Calculated properties

crystal, symmetry, theory, cell volume V [Å³], number of atoms in the cell, volume per atom [Å³]
Zr₂PSeS, P2/m, rVV10, 221.4, 10, 22.14